{"formula": "As₂Ca₂Sr", "sg": "P3̄m1, No. 164", "case": "holes", "xc": "HSE06 + spin-orbit coupling", "thermoelectric power (TEP) at 900 K with doping of 1e+18 per cubic centimetre [μV/K]": 687, "thermoelectric power (TEP) at 900 K with doping of 1e+19 per cubic centimetre [μV/K]": 490, "thermoelectric power (TEP) at 900 K with doping of 1e+20 per cubic centimetre [μV/K]": 298, "thermoelectric power (TEP) at 900 K with doping of 1e+21 per cubic centimetre [μV/K]": 145}
{"formula": "meridianiite-type MgCrO₄·11H₂O", "xc": "r2SCAN+rVV10 shifted to the HSE06 gap", "long-wavelength index of refraction": 1.56, "high-frequency dielectric constant ε_∞": 2.43, "refractive index at 589 nm": 1.59, "long-wavelength birefringence": 0.024, "Δn at 589 nm": 0.023, "ν_d": 27}
{"formula": "Nb2TiAu2", "sg": "I4/mmm", "xc": "DFT (PBEsol)", "remark": "without LO-TO splitting", "maximum zone-center phonon frequency (no LO-TO splitting) [1/cm]": 269}
{"formula": "Mg₂NiSc₂", "sg": "I4/mmm, No. 139", "case": "under biaxial strain of +2% in the (001) plane", "xc": "r2SCAN meta-GGA", "lowest q = 0 optical phonon frequency ν_opt (minus sign if imaginary) [1/cm]": 112.5}
{"formula": "ordered GeS₀.₂₅Te₀.₇₅", "sg": "Cm, No. 8", "case": "neutral vacancy on the S sublattice (site 1 of 2), 32-atom cell, μ_i = μ_i(pure element)", "xc": "HSE06 hybrid DFT", "defect formation energy [eV]": 1.62}
{"formula": "NbNdO₆Ti", "sg": "P3, No. 143", "xc": "r2SCANh", "density ρ [g cm⁻³]": 5.36, "decomposition energy (negative if stable) [meV/atom]": 38}
{"formula": "Cu₃InSe₄ (100)", "sg": "I4̄2m, No. 121", "case": "t_film = 14.0 Å", "xc": "DFT (PBEsol)", "density of electronic states g(E) within roughly 0.2 eV on either side of the Fermi level [states/eV per atom]": 0.615}
{"formula": "alpha-SnS", "sg": "Pnma", "xc": "HSE06 hybrid DFT", "calculated band-gap energy [eV]": 0.67, "experiment": "band gap = 1.08 eV (300 K, optical absorption)"}
{"formula": "AlCsF₄H₂KNa (101)", "sg": "I4̄m2, No. 119", "xc": "r2SCAN+rVV10", "γ_surf [J/m²]": 0.51}
{"formula": "Pb₂S₅Sb₂", "sg": "Pnma, No. 62", "xc": "r2SCAN+rVV10", "minimum Sb–S interatomic distance [Å]": 2.41, "minimum Pb–S interatomic distance [Å]": 2.80}
{"formula": "BaSc2AgZn", "sg": "I4mm", "xc": "DFT-LDA", "cell volume per atom [Å³ per atom]": 24.5}
{"formula": "InN₂PbTi₄", "sg": "P6̄m2, No. 187", "case": "under biaxial strain of -1.2% in the (0001) plane", "xc": "r2SCAN-L", "density of electronic states g(E) within roughly 0.2 eV on either side of the Fermi level [states/eV per atom]": 0.729, "energy difference ΔE with respect to the unstrained lattice [meV/atom]": 4.063, "half-trace of the in-plane stress tensor (compression negative) [GPa]": -2.894}
{"formula": "Ge₄N₈SiSn", "sg": "Pm, No. 6", "case": "+1.8% [100]/[010] shear strain", "xc": "r2SCAN meta-GGA", "calculated minimum direct band gap [eV]": 2.378}
{"formula": "K₂S₆Sc₂Te", "sg": "C2/m, No. 12", "xc": "HSE06 hybrid DFT", "calculated minimum direct band gap [eV]": 2.96, "calculated band gap with SOC [eV]": 2.74, "calculated minimum direct band gap with spin-orbit coupling [eV]": 2.74}
{"formula": "Al₇Y₃Zn₄", "sg": "C2/m, No. 12", "xc": "r2SCAN meta-GGA", "plasma energy ħω_p [eV]": 4.07, "Fermi-surface rms average of v_F [×10⁵ m/s]": 5.56, "electrical resistivity times electron MFP [×10⁻¹⁶ Ω m²]": 17.9, "minimum plasma frequency [eV]": 3.34, "largest principal value of ω_p [eV]": 4.72, "ρ_0λ along the best axis [×10⁻¹⁶ Ω m²]": 13.9}
{"formula": "AgCuSr₂", "sg": "Amm2, No. 38", "xc": "r2SCAN meta-GGA", "L* value": 83, "CIELAB a*": 0.00, "b* coordinate in CIELAB colour space": 8, "chroma C*": 8}